1. Mg2P2Se6 [R-3, rhombohedral]: derived from a calculation of effective masses (r²SCAN on HSE06+D3's structure, without spin-orbit coupling) r²SCAN mean in-plane hole mass 0.65 mₑ